DFT results

Formula & Symmetry & Theory & Result \\
\hline
tetragonal Fe8Cu & I4/mmm & r2SCAN+SOC & Cu orbital moment for magnetization along the c axis 0.019 μ_B \\
V3Cr3Ga2 & R32 & r2SCAN+SOC & V orbital moment for magnetization along the c axis -0.020 μ_B; orbital magnetic moment of vanadium with spins along the a axis -0.021 μ_B \\